Computed values

compound & space group & method & E_coh [eV per atom] & calculated density [g/cm³] & energy of formation including the spin-orbit interaction [eV per atom] \\
\hline
Na4MgNp3N8 & R-3m & r2SCAN & 4.56 & 7.04 & -1.021 \\
KIBr & #12 & r²SCAN+rVV10 & 2.58 & 3.42 & -1.291 \\